Calculated properties

crystal & space group & case & method & VBM depth below vacuum [eV] \\
\hline
TiVF$_{6}$ & No. 225 & (100) face, F termination above TiVF$_{4}$, from the bulk band edges & HSE & 5.8 \\